First-principles data

## fcc nickel
AM05 results
unit cell volume: 41.22 Å³
number of atoms in the cell: 4

## SiGe7 (Pmm2)
LDA results
unit cell volume: 354.8 Å³
number of formula units Z: 2